DFT results

We ran r²SCAN+rVV10 with HSE06 band edges on a vacancy on the Al sublattice (V_Al) in AgCdAlTe3 (Cm, no. 8) (growth conditions most conducive to defect formation) (remark: further charges may be stable) and found that its formation energy in the +2 charge state with the Fermi level at the valence band maximum is 2.35 eV, its formation energy in the +1 charge state with the Fermi level at the valence band maximum is 1.84 eV, its formation energy in the 0 charge state with the Fermi level at the valence band maximum is 1.87 eV, its formation energy in the -1 charge state with the Fermi level at the valence band maximum is 1.89 eV, its formation energy in the -2 charge state with the Fermi level at the valence band maximum is 2.26 eV and its formation energy in the -3 charge state with the Fermi level at the valence band maximum is 3.19 eV.
We ran r²SCAN + spin-orbit coupling on Cs2Rb3NpO6 (C2/m, no. 12) and found that its VB spin splitting is 0.00 meV, its valence-band spin-splitting strength α_v is 0.00 eV Å, its spin-orbit-induced spin splitting in the conduction band is 0.00 meV and its coefficient α of the linear-in-k spin splitting in the conduction band is 0.00 eV Å.